Calculated properties

## PdPtAgS3 [C2/m]
DFT-PBEsol results
cell volume V: 428.3 Å³
number of atoms in the cell: 24

## Ag1 B1 Pd2 [R3m]
DFT-r2SCAN results
cell volume V (hexagonal axes): 168.8 Å³
number of formula units Z: 3

## As2 Ba1 Be2 [P-3m1]
DFT-r2SCAN results
cell volume V (5 atoms): 103.5 Å³

## Be [Cmcm]
DFT-PBE results
cell volume V: 31.66 Å³
number of atoms in the cell: 4

## Ag1 Cu3 Ge2 Se8 Zn2 [C2]
DFT-r2SCAN results
cell volume V (Z = 2): 720.7 Å³

## S2 Se2 Sn1 V1 [P-3m1]
PBE+D3(BJ) results
cell volume V (Z = 1): 126.0 Å³

## In2AlGaS2Se2 [Pm]
PBE+D3(BJ) results
cell volume V (16 atoms): 403.8 Å³

## Li4 Mn1 O7 Sn2 [C2/c]
r²SCAN+U results
cell volume V: 561.7 Å³
number of atoms in the cell: 56

## Ge2 S6 Se1 Sn2 Te1 [Cm]
DFT-r2SCAN results
cell volume V (24 atoms): 559.2 Å³

## orthorhombic WSnO4
DFT-r2SCAN results
cell volume V: 331.1 Å³
number of atoms in the cell: 24

## BaPdBN [P4/nmm]
DFT-PBEsol results
cell volume V: 127.5 Å³
number of formula units Z: 2

## Cu1 Ir1 Ti1 [I4mm]
DFT-r2SCAN results
cell volume V (6 atoms): 83.41 Å³

## Bi1 Ga1 Se1 Te2 [P3m1]
HSE06+D3 results
cell volume V: 149.3 Å³
number of formula units Z: 1
volume per atom: 29.87 Å³

## Ag3 Sb2 Sn2 [P-1]
PET-MAD-S 1.6 (machine-learned potential) results
remark: doubtful: the cells may differ in a second way, such as a distortion that only some of them made, so their differences needn't come from the stated change
cell volume V: 169.0 Å³
number of formula units Z: 1
volume per atom: 24.15 Å³

## As1 Co2 N1 Nd1 [Cmcm]
DFT-r2SCAN results
cell volume V: 281.4 Å³
number of atoms in the cell: 20

## Al10 Cr1 Fe1 [P312]
DFT-r2SCAN results
cell volume V (12 atoms): 176.4 Å³

## Pt2Se [Pm]
r²SCAN+rVV10 results
cell volume V (78 atoms): 1416 Å³

## Al1 In7 N8 [Amm2]
DFT-PBEsol results
cell volume V: 472.8 Å³
number of formula units Z: 2

## Ce1 Mn1 Ni4 [F-43m]
DFT-r2SCAN results
cell volume V (Z = 4): 330.5 Å³

## Zr3Ti3CoSeS [P-6]
DFT-HSE06 results
cell volume V: 148.6 Å³
number of atoms in the cell: 9

## BaZnH [P4/nmm]
r²SCAN+rVV10 results
cell volume V (6 atoms): 151.7 Å³

## Ti [P6/mmm]
rev-vdW-DF2 results
cell volume V (3 atoms): 50.36 Å³
volume per atom: 16.79 Å³

## Ni6GeO8 [Fm-3m]
r²SCAN+U results
cell volume V (Z = 4): 581.4 Å³

## As2 Ba2 Cd1 [Cmc21]
DFT-PBE results
cell volume V: 665.2 Å³
number of atoms in the cell: 20